monticellite (CaMgSiO₄) by DFT-r2SCAN → α_e 2.17, polaronic binding energy of a conduction electron 162 meV, electron-polaron mass m_pol 0.72 m_e, hole polaron coupling constant (Froehlich alpha) 7.30, average LO phonon energy 73 meV
Zr(PO₄)F in C2/c, No. 15, O vacancy, site 8f at 0.16 0.01 0.41, in the growth that favours it most by r2SCAN with HSE06 band edges → ΔE_f(q = +2) with the Fermi energy at the VBM -4.93 eV, ΔE_f(q = +1) with the Fermi energy at the VBM -1.06 eV, ΔE_f(q = 0) with the Fermi energy at the VBM 1.61 eV, ΔE_f(q = -1) with the Fermi energy at the VBM 7.01 eV
Fe3Te4 in R-3 by DFT-r2SCAN → average Bader volume per Fe atom 11.8 Å^3, average Bader volume per Te atom 32.0 Å^3
InGa₅ScP₇ in R3m, No. 160 by DFT-r2SCAN → cell volume per atom 21.8 Å³/atom